Simulation summary

crystal	symmetry	lab value	functional	result
BaKSb	P6₃/mmc, hexagonal	-	r2SCAN+rVV10	theoretical density 4.32 g/cm³; decomposition energy (negative if stable) -64 meV atom⁻¹; cohesive energy 3.01 eV atom⁻¹
AuXeF₃	Cm, monoclinic	-	r2SCAN+D4	theoretical density 6.24 g/cm³; decomposition energy (negative if stable) 74 meV atom⁻¹
Fe₂F₅	P2/m, monoclinic	-	DFT (r2SCAN)	theoretical density 4.30 g/cm³; cohesive energy 4.41 eV atom⁻¹; DOS at the Fermi level 0.37 per eV per atom
Ca₂Na₂N	P3̄m1, trigonal	-	optB86b-vdW	theoretical density 1.66 g/cm³; DOS at the Fermi level 0.372 per eV per atom
ordered CoTe₀.₅Se₁.₅	Pc, monoclinic	-	DFT (r2SCAN)	theoretical density 7.16 g/cm³; decomposition energy (negative if stable) 17 meV atom⁻¹; cohesive energy 3.49 eV atom⁻¹; DOS at the Fermi level 0.27 per eV per atom
HfHO	P4/nmm, tetragonal	-	DFT (r2SCAN)	theoretical density 12.01 g/cm³; decomposition energy (negative if stable) 371 meV atom⁻¹; cohesive energy 5.64 eV atom⁻¹; DOS at the Fermi level 0.50 per eV per atom
barium monoferrite (Fe₂BaS₄)	I4/m, tetragonal	-	DFT (PBE)	theoretical density 4.04 g/cm³; decomposition energy (negative if stable) 21 meV atom⁻¹; cohesive energy 4.39 eV atom⁻¹
Ga₂Zn₂Ca	I4/mmm, tetragonal	-	DFT (r2SCAN)	theoretical density 5.48 g/cm³; decomposition energy (negative if stable) -15 meV atom⁻¹; cohesive energy 2.55 eV atom⁻¹; DOS at the Fermi level 0.31 per eV per atom
Sc₂Se₃	Fddd, orthorhombic	density 4.55 g/cm³ (Sc2S3 type, orthorhombic, 298 K), cohesive energy 4.91 eV per atom (heats of formation)	DFT (r2SCAN)	theoretical density 4.48 g/cm³; decomposition energy (negative if stable) -100 meV atom⁻¹; cohesive energy 5.10 eV atom⁻¹
Cs6Te2ClF	Fm-3m	-	r2SCAN+rVV10	theoretical density 4.17 g/cm³; decomposition energy (negative if stable) 74 meV atom⁻¹; cohesive energy 2.94 eV atom⁻¹
AlYBa₂Se₅	Cmc2₁, orthorhombic	-	r2SCAN+rVV10	theoretical density 4.98 g/cm³; cohesive energy 4.92 eV atom⁻¹
O₄N₃H₉S₂	P1, triclinic	-	PBE+D3	theoretical density 1.61 g/cm³